Simulation summary

When the cadmium zinc telluride CdZn₄Te₅ (No. 119) is calculated with PBE, the conventional cell volume is 615.2 Å³ and the number of formula units Z is 2.
When HgCdSeTe (No. 25) is calculated with Stillinger-Weber (force field), the conventional cell volume is 123.1 Å³ and the number of formula units Z is 1.
We ran r²SCAN on intermetallic Ir₄CuGa₃ (No. 139) and found that its conventional cell volume (Z = 2) is 216.6 Å³ and its volume per atom is 13.54 Å³.
We ran r2SCAN+rVV10 on Cs2SiSe3 (C2/m) and found that its conventional cell volume (24 atoms) is 868.1 Å³.
When YBiCu2S4 (P3m1) is calculated with PBEsol, the conventional cell volume is 161.8 Å³ and the number of atoms in the cell is 8.
When Cu4Ag2Al9 (C2) is calculated with PBEsol, the conventional cell volume (30 atoms) is 439.0 Å³.
When HfWC2 (P63/mmc) is calculated with r²SCAN, the conventional cell volume is 89.44 Å³, the number of formula units Z is 2 and the volume per atom is 11.18 Å³.
We ran r2SCAN+rVV10 on C₇H₁₉Cl₂CuN₃ (No. 2) and found that its conventional cell volume (Z = 2) is 547.8 Å³.
When the indium gallium selenide InGaSe₂ (No. 8) is calculated with PBE+D3(BJ), the conventional cell volume is 646.1 Å³ and the number of formula units Z is 6.
We ran PBE+D3 on the lithium antimonide Li₃Sb (No. 225) and found that its conventional cell volume is 266.4 Å³, its number of atoms in the cell is 16 and its volume per atom is 16.65 Å³.
We ran PET-OMAD-S (machine-learned potential) on Au2In2Sb (P-3m1) and found that its conventional cell volume (Z = 1) is 117.0 Å³ and its volume per atom is 23.39 Å³.
When intermetallic TiW₄ (No. 87) is calculated with EAM (force field), the conventional cell volume is 161.7 Å³, the number of atoms in the cell is 10 and the volume per atom is 16.17 Å³.
When the strontium calcium hafnium antimonide SrCa₃Hf₄Sb₈ (No. 166) is calculated with PBEsol, the conventional cell volume (hexagonal axes) is 1316 Å³ and the number of atoms in the cell is 48.
When intermetallic RuPd₂Pt₉ (No. 123) is calculated with r²SCAN, the conventional cell volume (Z = 1) is 181.3 Å³.
We ran r²SCAN on RhLiSSe (No. 160) and found that its conventional cell volume (hexagonal axes) is 214.9 Å³, its number of atoms in the cell is 12 and its volume per atom is 17.91 Å³.
When the tungsten phosphide WP (No. 186) is calculated with PET-MAD-S 1.6 (machine-learned potential), the conventional cell volume (4 atoms) is 64.88 Å³.
We ran PBE on Ge₄TeSe₃ (No. 160) and found that its conventional cell volume (hexagonal axes) is 601.1 Å³, its number of formula units Z is 3 and its volume per atom is 25.05 Å³.
We ran PBEsol on intermetallic Pd₃Ga (No. 221) and found that its conventional cell volume (Z = 1) is 57.46 Å³ and its volume per atom is 14.37 Å³.
When intermetallic Zr₅Sn₄ (No. 193) is calculated with r²SCAN, the conventional cell volume is 402.3 Å³, the number of atoms in the cell is 18 and the volume per atom is 22.35 Å³.
When Ti5Te4 (I4/m) is calculated with PBEsol, the conventional cell volume is 371.7 Å³ and the number of atoms in the cell is 18.
When intermetallic RbCsAuBi (No. 40) is calculated with r²SCAN, the conventional cell volume is 678.2 Å³ and the number of atoms in the cell is 16.
We ran PBEsol on the hafnium zirconium tin oxide HfZr₂SnO₈ (No. 121) and found that its conventional cell volume is 268.1 Å³ and its number of formula units Z is 2.
When Cu₈S₅Se₃ (No. 156) is calculated with PET-OMat-S (machine-learned potential), the conventional cell volume is 299.3 Å³, the number of atoms in the cell is 16 and the volume per atom is 18.71 Å³.
We ran AM05 on CsCl-type IrSc and found that its conventional cell volume is 32.32 Å³, its number of formula units Z is 1 and its volume per atom is 16.16 Å³.
When Al4PAs3 (Cm) is calculated with PBE, the conventional cell volume (16 atoms) is 365.4 Å³.
We ran r2SCAN+rVV10 on the lutetium magnesium aluminum telluride LuMg₂AlTe₅ (No. 166) and found that its conventional cell volume (hexagonal axes) is 1608 Å³, its number of formula units Z is 6 and its volume per atom is 29.78 Å³.
When the beryllium sulfide BeS (No. 164) is calculated with r2SCAN+D3(BJ), the conventional cell volume is 62.33 Å³ and the number of atoms in the cell is 4.
When intermetallic YZr₂Pt₂Rh (No. 107) is calculated with PET-MAD-S 1.6 (machine-learned potential), the conventional cell volume is 465.4 Å³ and the number of formula units Z is 4.
When Hg₇Se₃Te₄ (No. 160) is calculated with Stillinger-Weber (force field), the conventional cell volume (hexagonal axes, Z = 3) is 1312 Å³.
When Pb2YSbO6 (Fm-3m) is calculated with r²SCAN, the conventional cell volume is 578.4 Å³ and the number of formula units Z is 4.
We ran r2SCAN+rVV10 on Cs20Na2Cu8TiNb8MoTe40 (C2) and found that its conventional cell volume is 6262 Å³ and its number of atoms in the cell is 160.
When Pb2Ga2Te5 (P-3m1) is calculated with rVV10, the conventional cell volume is 283.5 Å³, the number of formula units Z is 1 and the volume per atom is 31.50 Å³.